Computed values

Crystal & Space group & Functional & Result \\
\hline
sodium oxide & P4₂/mnm, No. 136 & DFT (r2SCAN) & unit-cell volume (6 atoms) 98.02 Å³; volume per atom 16.34 Å³ \\
Co₁₀Ni₅Pt & Immm, No. 71 & DFT (r2SCAN) & volume of the unit cell 352.5 Å³; number of atoms in the cell 32 \\